Ba2Bi2O7 (space group Imma), electrons / HSE06 + spin-orbit coupling / Seebeck coefficient S at T = 900 K and doping concentration 1e+18 cm⁻³: -497 μV/K / Seebeck coefficient S at T = 900 K and doping concentration 1e+19 cm⁻³: -302 μV/K / Seebeck coefficient S at T = 900 K and doping concentration 1e+20 cm⁻³: -129 μV/K
La2Ni3GaSn4 (space group P-4m2) / DFT (r2SCAN) / EFG tensor eigenvalue V_zz for La: 4.74 ×10²¹ V/m² / lanthanum electric field gradient (EFG) asymmetry parameter: 0.95 / abs(C_Q) for La: 23.6 MHz / highest ν_NQR(La): 4.57 MHz / EFG tensor eigenvalue V_zz for Ga: -5.33 ×10²¹ V/m² / gallium electric field gradient (EFG) asymmetry parameter: 0.00
monoclinic dicopper tin trisulfide / DFT (r2SCAN) (remark: may be too low, without LO-TO splitting) / highest lattice vibrational frequency: 360 cm^-1
YTi(PO4)2 (space group C2) / r2SCAN+U / single-crystal elastic constant C46: -10.0 GPa
spinel zinc manganese oxide / PBE+D3 (remark: in its own antiferromagnetic order) / magnetic moment per atom: 0.00 μ_B/atom
Mg15Sb (space group P-6m2) / DFT (r2SCAN) / resistivity–mean free path product along the worst axis: 18.9 ×10⁻¹⁶ Ω m²
Ca2Ni4InSb3 (space group P-4m2) / DFT (r2SCAN) / C_abs/V of a small sphere in water (400–700 nm): 25 μm²/μm³ / C_abs/V of a small sphere in water (700–1350 nm): 8.1 μm²/μm³
AlSbSe3 (space group C2/m) / r2SCAN+D3(BJ) / calculated min. direct gap: 1.502 eV